DFT results

We ran a learned potential, quasi-harmonic to first order, at constant pressure, without any electrons' part, on a structure that the potential relaxed and DFT didn't on Li3Au2In3 in R3m, No. 160 and found that its heat capacity at constant pressure at 300 K by a learned potential is 193.6 J/(mol K).